Formula & Space group & System & Method & Remark & Result \\
\hline
Ca3Ir4Ga4 & I-43m & - & r2SCAN & - & field gradient Vzz (Ca) -5.37 ×10²¹ V/m²; field gradient's asymmetry (Ca) 0.00; quadrupole coupling size (Ca) 5.29 MHz; highest NQR line (Ca) 1.13 MHz; field gradient Vzz (Ga) -11.5 ×10²¹ V/m²; field gradient's asymmetry (Ga) 0.00 \\
RbMnO4 & Pnma & - & r²SCAN shifted to the HSE06 gap & - & onset of direct absorption at 1 per μm 3.41 eV; computed onset above band gap 0.06 eV; onset of direct absorption at 10 per μm 3.45 eV; direct absorption at 589 nm 0.00 per μm; efficiency of an ideal solar cell 0.5 μm thick by direct absorption 1.7 % \\
monolayer MoSe2 contacted by V (100) & - & - & r²SCAN+rVV10 with HSE06 band edges & the sheet didn't stay whole; this method failed a lab check: a barrier's change between two contacts, against spectra & electron barrier 0.924 eV; hole barrier 0.881 eV \\
BaSr2Te3 & P-3m1 & holes & HSE06 with spin–orbit coupling & - & Seebeck coefficient at 600 K (doping 1e+18 per cm³) 552 μV/K; Seebeck coefficient at 600 K (doping 1e+19 per cm³) 356 μV/K; Seebeck coefficient at 600 K (doping 1e+20 per cm³) 172 μV/K \\
Cs2HfI6 & Fm-3m & - & r²SCAN+rVV10 & - & rms displacement along one axis at 298 K (Cs) 0.196 Å; rms displacement along one axis at 298 K (Hf) 0.141 Å; rms displacement along one axis at 298 K (I) 0.176 Å \\
K3Sr2NpS6 & C2/m & - & r²SCAN+rVV10 & - & mean electron mass 5.60 m_e \\
P63/mmc ScAl3C3(0001) on P63mc ZnO(0001)B, fit 2 & - & - & r²SCAN+rVV10 with HSE06 band edges & - & valence offset (film less substrate) 3.26 eV; conduction offset (film less substrate) 1.47 eV \\
BaSr2O3 & Fddd & (102) surface & r2SCAN & - & surface energy 0.63 J/m2 \\
BaPtAgIn & R3m & - & r2SCAN & - & shear modulus 21.1 GPa; Young's modulus 55.9 GPa; Poisson ratio 0.33; density 8.50 g/cm³; hydrostatic bulk modulus 50.5 GPa; universal anisotropy index 0.72 \\
CuRe2(NH3)4O8 & P-1 & - & r²SCAN+rVV10 & - & site moments (Cu) 0.65 μB \\
BaRh5As3 & Cmcm & - & r²SCAN+DMFT at 600 K with a fixed double counting & - & magnetic ions' share of the states at the poorer edge of the gap by DMFT, taken as 0 if there is no gap or a wide band sets it 0.00 % \\
Hf2Pd2Ga3 & C2/m & - & r2SCAN & - & energy of formation -0.61 eV/atom \\